DFT results

With r2SCAN+U, we obtain for ZnMnP₂O₇ (space group P2₁/c) a nearest neighbours (P–O) of 1.50 Å, a nearest neighbours (Zn–O) of 1.95 Å and a nearest neighbours (Mn–O) of 2.11 Å.

With r2SCAN, we obtain for Mg₂Ag₅Au₅ (space group C2/m) a nearest neighbours (Ag–Au) of 2.83 Å, a nearest neighbours (Mg–Au) of 2.83 Å and a nearest neighbours (Ag–Ag) of 2.87 Å.

Calculations on LiCd₂GaSe₄ (space group I4̄) with r2SCAN+rVV10 yield a nearest neighbours (Ga–Se) of 2.41 Å, a nearest neighbours (Li–Se) of 2.49 Å and a nearest neighbours (Cd–Se) of 2.64 Å.

With r2SCAN+rVV10, we obtain for Y₃In₃HfTe₈ (space group R3̄m) a nearest neighbours (Hf–Te) of 2.93 Å, a nearest neighbours (Y–Te) of 3.06 Å and a nearest neighbours (In–Te) of 3.32 Å.

With r2SCAN, we obtain for V2AuAl (space group P4/mmm) a nearest neighbours (Au–Al) of 2.64 Å and a nearest neighbours (V–V) of 2.64 Å.

With r2SCAN, we obtain for Sr₂Ti₂SbAsOF₂ (space group I4mm) a nearest neighbours (Ti–O) of 2.04 Å, a nearest neighbours (Sr–F) of 2.46 Å, a nearest neighbours (Ti–As) of 2.70 Å and a nearest neighbours (Ti–Sb) of 2.88 Å.

With r2SCAN+rVV10, we obtain for Cs₂ReI₂Cl₄ (space group I4/mmm) a nearest neighbours (Re–Cl) of 2.37 Å, a nearest neighbours (Re–I) of 2.74 Å and a nearest neighbours (Cs–Cl) of 3.72 Å.

Calculations on NiFe(PO₄)₂ (space group R3) with r2SCAN+U yield a nearest neighbours (P–O) of 1.51 Å, a nearest neighbours (Fe–O) of 1.92 Å and a nearest neighbours (Ni–O) of 1.97 Å.